Calculated properties

BaAgInGa2 (space group Imm2)
functional: SevenNet-l3i5 (machine-learned potential)
K_0: 46 GPa

Zr3Pd7 (space group C2/m)
functional: r2SCAN
bare plasma frequency ω_pl: 2.60 eV
rms electron group velocity at E_F: 2.83 ×10⁵ m/s
electrical resistivity times electron MFP: 24.4 ×10⁻¹⁶ Ω m²
minimum plasma frequency: 1.38 eV
largest principal plasma frequency: 3.04 eV
product of resistivity and electron mean free path along the most favourable axis: 17.0 ×10⁻¹⁶ Ω m²